First-principles data

With r²SCAN, we obtain for YScPtAu (No. 216) a real permittivity ε′ at 633 nm of -4.2 and an ε_2 at 633 nm of 6.3. With r²SCAN, we obtain for La2MgIr4Ge3 (No. 115) a real permittivity ε′ at 633 nm of 6.4 and an ε_2 at 633 nm of 17. With r²SCAN, we obtain for HfZrBiP (No. 164) a real permittivity ε′ at 633 nm of 5.0 and an ε_2 at 633 nm of 17. With r²SCAN, we obtain for Ni3RhPt2 (No. 123) a real permittivity ε′ at 633 nm of -18 and an ε_2 at 633 nm of 26. Calculations on V3NiRu4 (No. 139) with r²SCAN yield a real permittivity ε′ at 633 nm of -2.4 and an ε_2 at 633 nm of 47. With r²SCAN, we obtain for Pd8Sn2Bi (No. 12) a real permittivity ε′ at 633 nm of -4.9 and an ε_2 at 633 nm of 15. With r²SCAN, we obtain for V6CoPt (No. 200) a real permittivity ε′ at 633 nm of -14 and an ε_2 at 633 nm of 43. With r²SCAN, we obtain for La4AgZn3 (No. 123) a real permittivity ε′ at 633 nm of -5.3 and an ε_2 at 633 nm of 19. Calculations on Ca6As3O2 (No. 139) with r²SCAN yield a real permittivity ε′ at 633 nm of 4.2 and an ε_2 at 633 nm of 0.18. With r²SCAN, we obtain for BaFeGa3 (No. 221) a real permittivity ε′ at 633 nm of 5.5 and an ε_2 at 633 nm of 29. With r²SCAN, we obtain for Zr3RhO (Cmcm) a real permittivity ε′ at 633 nm of -0.85 and an ε_2 at 633 nm of 20. Calculations on Li2RhGe2 (No. 166) with r²SCAN yield a real permittivity ε′ at 633 nm of -4.3 and an ε_2 at 633 nm of 19. Calculations on YbAgSb (Pnma) with r²SCAN yield a real permittivity ε′ at 633 nm of 16 and an ε_2 at 633 nm of 9.9. Calculations on Y3AuAl2 (No. 123) with r²SCAN yield a real permittivity ε′ at 633 nm of -0.11 and an ε_2 at 633 nm of 23. With r²SCAN, we obtain for La2Pd3Zn4In (No. 115) a real permittivity ε′ at 633 nm of -7.8 and an ε_2 at 633 nm of 12. With r²SCAN, we obtain for Ga3Bi (No. 194) a real permittivity ε′ at 633 nm of -28 and an ε_2 at 633 nm of 31. Calculations on LaPt2GeSb (No. 11) with r²SCAN yield a real permittivity ε′ at 633 nm of 2.3 and an ε_2 at 633 nm of 14. With r²SCAN, we obtain for Sr2Au7Sn (P-4m2) a real permittivity ε′ at 633 nm of -7.7 and an ε_2 at 633 nm of 13. With r²SCAN, we obtain for ScNbAl2 (P4/mmm) a real permittivity ε′ at 633 nm of -1.2 and an ε_2 at 633 nm of 17. Calculations on SrPtP2 (No. 10) with r²SCAN yield a real permittivity ε′ at 633 nm of 11 and an ε_2 at 633 nm of 18. With r²SCAN, we obtain for Mg2Ni3Ge (No. 166) a real permittivity ε′ at 633 nm of -8.2 and an ε_2 at 633 nm of 14. With r2SCAN+rVV10, we obtain for La4ScTe5 (I4/mmm) a real permittivity ε′ at 633 nm of 1.4 and an ε_2 at 633 nm of 3.3. Calculations on Mg5Sn2 (No. 72) with r²SCAN yield a real permittivity ε′ at 633 nm of -7.1 and an ε_2 at 633 nm of 38. Calculations on Nd2MgGe2 (No. 127) with r²SCAN yield a real permittivity ε′ at 633 nm of 12 and an ε_2 at 633 nm of 18.